According to r²SCAN-L, Ti3Rh2In3 (P-62m) has a volume of the conventional unit cell of 142.2 Å³, a number of formula units Z of 1 and a volume per atom of 17.78 Å³.
According to r²SCAN+rVV10, C₁₅H₁₈N₂O₂S (P1̄, triclinic) has a cell volume V of 666.5 Å³ and a number of formula units Z of 2.
At the r2SCAN level, Sc₅SbTe₅ (Cm, monoclinic) shows a unit-cell volume of 614.2 Å³ and a number of formula units Z of 2.
At the SCAN+rVV10 level, MnHgCl₆ (C2/m, monoclinic) shows a conventional cell volume (16 atoms) of 378.2 Å³ and a volume per atom of 23.64 Å³.
According to PET-OMat-S (machine-learned potential), SiGe (P6̄m2, hexagonal) has a unit cell volume of 175.7 Å³ and a number of formula units Z of 4.
According to PET-OMAD-S (machine-learned potential), GaIn₃O₆ (R3, rhombohedral) has a volume of the unit cell (hexagonal axes, 30 atoms) of 358.1 Å³.
At the r2SCAN level, AlMgBa (I4/mmm, tetragonal) shows a volume of the conventional unit cell (Z = 4) of 384.2 Å³.
According to LDA, ScRbTe₂ (R3̄m, rhombohedral) has a cell volume (hexagonal axes) of 376.4 Å³, a number of atoms in the cell of 12 and a volume per atom of 31.37 Å³.
At the PBEsol level, Cr₂HfSiC₄ (P3m1, trigonal) shows a cell volume V of 90.57 Å³, a number of formula units Z of 1 and a volume per atom of 11.32 Å³.
At the PBEsol level, SnAu₈ (I4/mmm, tetragonal) shows a unit-cell volume (Z = 2) of 316.9 Å³.
According to PET-OMAD-S+D3(BJ) (machine-learned potential), ZrBr₄ (P2/c, monoclinic) has a volume of the conventional unit cell (10 atoms) of 294.9 Å³.
According to r²SCAN+rVV10, GeAs (I4mm, tetragonal) has a cell volume (Z = 2) of 80.44 Å³ and a volume per atom of 20.11 Å³.